DFT results

## Cu2Sb-type Mn2Sb
r2SCAN results
volume of the unit cell (Z = 2): 113.0 Å³

## YNiCdSi2 in I-4m2
HSE06 results
unit cell volume (10 atoms): 171.9 Å³